Simulation summary

Within r2SCAN with HSE06 band edges, a N-on-Ge antisite defect in alpha-germanium nitride (Wyckoff position 6c at (0.08, 0.51, 0), chemical potentials set by the host's decomposition phases) (remark: further charges may be stable) is found to have a formation energy E_f of the defect with charge +1 for a Fermi level at the top of the valence band of 6.60 eV, a formation energy E_f of the defect with charge 0 for a Fermi level at the top of the valence band of 7.41 eV and a formation energy E_f of the defect with charge -1 for a Fermi level at the top of the valence band of 9.88 eV. A N substitutional on O in ilmenite-type magnesium metagermanate in R-3, rhombohedral (in the growth environment that most promotes this defect) was studied in r2SCAN with HSE06 band edges (remark: further charges may be stable), where its formation energy E_f of the defect with charge +2 for a Fermi level at the top of the valence band equals -0.06 eV, its formation energy E_f of the defect with charge +1 for a Fermi level at the top of the valence band equals 1.93 eV, its formation energy E_f of the defect with charge 0 for a Fermi level at the top of the valence band equals 3.28 eV and its formation energy E_f of the defect with charge -1 for a Fermi level at the top of the valence band equals 6.29 eV.